DFT-r2SCAN gives Y6Ge2TeS3 (space group C2/m) an energy above hull of 52 meV/atom, a cohesive energy of 5.42 eV/atom, a states at Fermi level of 0.28 per eV per atom, an unenhanced Sommerfeld coefficient of 7.8 mJ/(mol K²), a density of 5.18 g/cm³ and a formation energy with spin-orbit coupling of -1.782 eV/atom.

DFT-r2SCAN predicts that Y2Ir2Si (space group C2/c) has an energy above hull of 23 meV/atom, a cohesive energy of 6.47 eV/atom, a states at Fermi level of 0.68 per eV per atom, an unenhanced Sommerfeld coefficient of 7.95 mJ/(mol K²), a density of 9.94 g/cm³ and a formation energy with spin-orbit coupling of -1.027 eV/atom.

DFT-r2SCAN predicts that CaEu2MoO6 (space group P21/c) has an energy above hull of 0.0 meV/atom, a cohesive energy of 5.88 eV/atom, a states at Fermi level of 0.40 per eV per atom, an unenhanced Sommerfeld coefficient of 9.5 mJ/(mol K²) and a density of 6.62 g/cm³.

DFT-r2SCAN predicts that V6WFe (space group Amm2) has an energy above hull of 31 meV/atom, a cohesive energy of 5.12 eV/atom, a states at Fermi level of 0.88 per eV per atom, an unenhanced Sommerfeld coefficient of 16.56 mJ/(mol K²), a density of 8.53 g/cm³ and a formation energy with spin-orbit coupling of -0.032 eV/atom.

r2SCAN+U gives Ni3O2(BO3) (space group P2/m) an energy above hull of 0.0 meV/atom, a states at Fermi level of 0.26 per eV per atom, an unenhanced Sommerfeld coefficient of 5.58 mJ/(mol K²) and a density of 5.40 g/cm³.

DFT-r2SCAN gives Sr2Zn3Al (space group Fmmm) an energy above hull of 26 meV/atom, a cohesive energy of 2.17 eV/atom, a states at Fermi level of 0.68 per eV per atom, an unenhanced Sommerfeld coefficient of 9.54 mJ/(mol K²) and a density of 4.29 g/cm³.

DFT-r2SCAN predicts that CoPd4Pt (space group C2/m) has an energy above hull of 23 meV/atom, a cohesive energy of 4.50 eV/atom, a states at Fermi level of 0.84 per eV per atom, an unenhanced Sommerfeld coefficient of 11.94 mJ/(mol K²), a density of 12.93 g/cm³ and a formation energy with spin-orbit coupling of -0.035 eV/atom.

r2SCAN+rVV10 predicts that Ba6ZnN2 (space group C2/m) has an energy above hull of 97 meV/atom, a cohesive energy of 3.11 eV/atom, a states at Fermi level of 0.32 per eV per atom, an unenhanced Sommerfeld coefficient of 6.84 mJ/(mol K²) and a density of 4.07 g/cm³.

r2SCAN+rVV10 predicts that BaY5Bi6 (space group C2/m) has an energy above hull of 57 meV/atom, a cohesive energy of 4.35 eV/atom, a states at Fermi level of 0.23 per eV per atom, an unenhanced Sommerfeld coefficient of 6.4 mJ/(mol K²), a density of 7.68 g/cm³ and a formation energy with spin-orbit coupling of -1.080 eV/atom.

DFT-r2SCAN predicts that MgZrRhIr (space group F-43m) has an energy above hull of 0.0 meV/atom, a cohesive energy of 5.85 eV/atom, a states at Fermi level of 0.17 per eV per atom, an unenhanced Sommerfeld coefficient of 1.56 mJ/(mol K²), a density of 10.52 g/cm³ and a formation energy with spin-orbit coupling of -0.843 eV/atom.

DFT-r2SCAN gives CaNi6Ga4 (space group P-6m2) an energy above hull of 57 meV/atom, a cohesive energy of 4.12 eV/atom, a states at Fermi level of 0.46 per eV per atom, an unenhanced Sommerfeld coefficient of 12.0 mJ/(mol K²) and a density of 7.45 g/cm³.

r2SCAN+rVV10 predicts that TlReCl6 (space group C2/c) has an energy above hull of 8 meV/atom, a cohesive energy of 3.28 eV/atom, a states at Fermi level of 0.46 per eV per atom, an unenhanced Sommerfeld coefficient of 8.64 mJ/(mol K²), a density of 4.76 g/cm³ and a formation energy with spin-orbit coupling of -0.970 eV/atom.

In the lab, Pd2As (palladoarsenide, monoclinic, P2/m) shows a density of 10.13 g/cm³. DFT-r2SCAN predicts that Pd2As (space group Cmc21) has an energy above hull of 1 meV/atom, a cohesive energy of 4.06 eV/atom, a states at Fermi level of 0.28 per eV per atom, an unenhanced Sommerfeld coefficient of 2.01 mJ/(mol K²) and a density of 10.18 g/cm³.

r2SCAN+rVV10 predicts that MnTeSe4 (space group C2/m) has an energy above hull of 50 meV/atom, a cohesive energy of 3.09 eV/atom, a states at Fermi level of 0.24 per eV per atom, an unenhanced Sommerfeld coefficient of 3.36 mJ/(mol K²), a density of 5.69 g/cm³ and a formation energy with spin-orbit coupling of -0.294 eV/atom.

DFT-r2SCAN gives ZrNi9Zn2 (space group R-3m) an energy above hull of 95 meV/atom, a cohesive energy of 4.36 eV/atom, a states at Fermi level of 0.78 per eV per atom, an unenhanced Sommerfeld coefficient of 22.2 mJ/(mol K²) and a density of 8.56 g/cm³.

DFT-r2SCAN gives Ti2W7 (space group P-3m1) an energy above hull of 16 meV/atom, a cohesive energy of 7.30 eV/atom, a states at Fermi level of 0.71 per eV per atom, an unenhanced Sommerfeld coefficient of 14.94 mJ/(mol K²), a density of 16.15 g/cm³ and a formation energy with spin-orbit coupling of -0.054 eV/atom.